1. Zn$_{2}$NiCa$_{2}$P$_{3}$ (P6$_{3}$/mmc): PBEsol+DMFT at 600 K with a fixed double counting magnetic ions' share of the states at the poorer edge of the gap by DMFT, taken as 0 if there is no gap or a wide band sets it 0.00 %